Computed values

According to DFT (LDA), Ti₂Pd₃Ag (P4mm, tetragonal) has a cell volume (Z = 1) of 89.23 Å³.
According to DFT (r2SCAN), NbNi₂Al (P6₃/mmc, hexagonal) has a cell volume of 107.2 Å³ and a number of atoms in the cell of 8.
At the DFT (PBEsol) level, Co₃In₂O₂ (R3̄m, rhombohedral) shows a cell volume (hexagonal axes, Z = 3) of 289.5 Å³.
At the DFT (PBEsol) level, TiSe (P63/mmc) shows a cell volume (4 atoms) of 66.01 Å³.
According to PET-MAD-S 1.6 (machine-learned potential), Hf₅Zr₅Pt₆ (Amm2, orthorhombic) has a cell volume of 625.9 Å³, a number of formula units Z of 2 and a volume per atom of 19.56 Å³.
According to DFT (r2SCAN), K₂W₂O₇ (Cmc2₁, orthorhombic) has a cell volume of 656.0 Å³ and a number of atoms in the cell of 44.
According to r2SCAN+rVV10, Ti₂TcOs (Fm3̄m, cubic) has a cell volume (Z = 4) of 233.0 Å³ and a volume per atom of 14.56 Å³.
At the r2SCAN+rVV10 level, CuInO(AsO4) (P-1) shows a cell volume of 386.6 Å³ and a number of atoms in the cell of 32.
According to DFT (r2SCAN), AgCuIn₂S₄ (I4̄2m, tetragonal) has a cell volume (Z = 2) of 364.1 Å³.
According to r2SCAN+rVV10, RbMnO4 (P21/c) has a cell volume (Z = 4) of 406.6 Å³.
According to r2SCAN+D4, β-GaO(OH) (Pmn21) has a cell volume of 62.40 Å³ and a number of atoms in the cell of 8.
At the PET-OMat (a learned potential that was trained on PBE), at its own relaxed structure and not DFT's level, YFe₃ (R3̄m, rhombohedral) shows a cell volume (hexagonal axes, 36 atoms) of 542.2 Å³.
According to DFT (PBE), BiP (P6̄m2, hexagonal) has a cell volume (2 atoms) of 51.27 Å³ and a volume per atom of 25.63 Å³.
According to r2SCAN+rVV10, thortveitite-type In2Ge2O7 (C2/m) has a cell volume of 283.8 Å³, a number of atoms in the cell of 22 and a volume per atom of 12.90 Å³.
According to r2SCAN+rVV10, BaLaAgCl6 (P-31c) has a cell volume (Z = 2) of 572.2 Å³.
At the DFT (PBEsol) level, ScCuOTe (P4/nmm) shows a cell volume of 130.9 Å³, a number of atoms in the cell of 8 and a volume per atom of 16.36 Å³.
According to AM05, ZnCd₅S₄Se₂ (Cm, monoclinic) has a cell volume (Z = 2) of 608.6 Å³.
According to DFT (r2SCAN), AgPt₃Au₄Al₈ (P1, triclinic) has a cell volume (Z = 1) of 265.5 Å³ and a volume per atom of 16.60 Å³.
According to hybrid DFT (HSE06), stannite-type Ag₂ZnSnS₄ has a cell volume of 371.6 Å³ and a number of formula units Z of 2.
According to r2SCAN+rVV10, B₂NAs (P6̄m2, hexagonal) has a cell volume (Z = 1) of 54.10 Å³.
According to PET-MAD-S 1.6 (machine-learned potential), In₃AlP₃As (Pmm2, orthorhombic) has a cell volume (8 atoms) of 199.7 Å³.
At the SevenNet-0 (machine-learned potential) level, Hf₂VWC₄ (C2/m, monoclinic) shows a cell volume of 177.3 Å³ and a number of atoms in the cell of 16.
According to MS-B86bl, CsPCl₆ (F4̄3m, cubic) has a cell volume of 1312 Å³ and a number of atoms in the cell of 32.
At the DFT (PBE) level, AgYS₂ (R3̄m, rhombohedral) shows a cell volume (hexagonal axes) of 258.7 Å³, a number of formula units Z of 3 and a volume per atom of 21.56 Å³.